Simulation summary

Within hybrid DFT (HSE06), SnLa4SeS2 (space group #119) is found to have a volume of the conventional unit cell of 458.0 Å³ and a number of atoms in the cell of 16.

Mn2NpGe2 (space group #139) was studied in DFT (PBE), where its conventional cell volume equals 168.0 Å³ and its number of formula units Z equals 2.

VFeSi2O6 (space group #15) was studied in r2SCAN+U, where its unit-cell volume equals 428.0 Å³ and its number of atoms in the cell equals 40.

Ge2Ga2Se5 (space group #164) was studied in rev-vdW-DF2, where its volume of the unit cell (Z = 1) equals 199.9 Å³.

Within DFT (r2SCAN), Ti2SrN3 (space group #71) is found to have a unit cell volume (Z = 2) of 150.2 Å³ and a volume per atom of 12.52 Å³.

Within r2SCAN+rVV10, H9O17N5 (space group #173) is found to have a unit cell volume (62 atoms) of 621.2 Å³ and a volume per atom of 10.02 Å³.

HfZrCdAg (space group P4mm) was studied in DFT (PBEsol), where its cell volume V (4 atoms) equals 80.58 Å³.

ordered Mg0.4Zn0.6Se (space group #160) was studied in MACE-MPA-0 (machine-learned potential), where its unit cell volume (hexagonal axes) equals 753.4 Å³, its number of atoms in the cell equals 30 and its volume per atom equals 25.11 Å³.

Within DFT (r2SCAN), K3O4F (space group #139) is found to have a unit-cell volume (Z = 2) of 275.6 Å³.

Zn2Mg2CaBa (space group #38) was studied in DFT (PBE), where its unit-cell volume equals 637.7 Å³, its number of formula units Z equals 4 and its volume per atom equals 26.57 Å³.

Au4Mn (space group #12) was studied in BEEF-vdW (remark: not the ground state), where its unit cell volume (Z = 2) equals 180.5 Å³.

Within hybrid DFT (HSE06), NaFePb2O6 (space group R3) is found to have a unit cell volume (hexagonal axes) of 397.7 Å³, a number of atoms in the cell of 30 and a volume per atom of 13.26 Å³.

W2MoN3 (space group #8) was studied in PET-MAD-S 1.6 (machine-learned potential), where its volume of the unit cell (12 atoms) equals 121.3 Å³.

Within r2SCAN+rVV10, C28H40NiO2P2 (space group #2) is found to have a conventional cell volume (Z = 1) of 660.7 Å³.

Within r2SCAN+rVV10, CeBrCl3 (space group #12) is found to have a unit cell volume (20 atoms) of 538.0 Å³ and a volume per atom of 26.90 Å³.

Within DFT (r2SCAN), ZrLi2K2Se4 (space group #12) is found to have a conventional cell volume (18 atoms) of 440.5 Å³.

Within DFT (r2SCAN), Mg2CdZnTe4 (space group I-42m) is found to have a cell volume V of 1048 Å³ and a number of atoms in the cell of 32.

PbNa2OTe (space group #123) was studied in SevenNet-0 (machine-learned potential), where its unit cell volume (Z = 1) equals 113.2 Å³.

Within AM05, Ag2Si (space group #166) is found to have a unit cell volume (hexagonal axes) of 300.5 Å³ and a number of formula units Z of 6.

wurtzite gallium monoarsenide was studied in DFT (PBE), where its volume of the conventional unit cell equals 94.91 Å³, its number of formula units Z equals 2 and its volume per atom equals 23.73 Å³.

Within DFT (PBEsol), CuAu-ordered Ga0.5Al0.5As is found to have a unit cell volume of 91.26 Å³ and a number of atoms in the cell of 4.

Ga2IrZr5 (space group #139) was studied in DFT (PBEsol), where its volume of the conventional unit cell (16 atoms) equals 297.4 Å³.

Within r2SCAN+rVV10, half-Heusler titanium nickel stannide (space group #216) is found to have a unit cell volume (Z = 4) of 204.0 Å³.

CoFeB2 (space group #26) was studied in DFT (r2SCAN), where its unit cell volume (8 atoms) equals 62.32 Å³ and its volume per atom equals 7.790 Å³.

Nb2Ta2CN (space group #156) was studied in vdW-DF3-opt1, where its unit cell volume equals 81.62 Å³ and its number of atoms in the cell equals 6.

AlGa3B2N6 (space group #8) was studied in LAK, where its volume of the conventional unit cell equals 229.4 Å³ and its number of formula units Z equals 2.

Within AM05, Ni2Mo (space group #191) is found to have a cell volume (3 atoms) of 35.33 Å³.

SnBa6SiO10 (space group #121) was studied in MACE-MPA-0 (machine-learned potential), where its unit cell volume equals 663.4 Å³ and its number of formula units Z equals 2.

Ga2Tl2S3Se (space group #8) was studied in r2SCAN+rVV10, where its conventional cell volume equals 412.3 Å³ and its number of formula units Z equals 2.

Within DFT (r2SCAN), MoPoO5 (space group #14) is found to have a unit cell volume of 381.4 Å³ and a number of atoms in the cell of 28.

Ni4PdIrGe4Si2 (space group #107) was studied in DFT (LDA), where its volume of the conventional unit cell equals 320.6 Å³ and its number of atoms in the cell equals 24.

Within DFT (r2SCAN), AlNi4Mn2Ge (space group #166) is found to have a volume of the conventional unit cell (hexagonal axes) of 287.5 Å³ and a number of atoms in the cell of 24.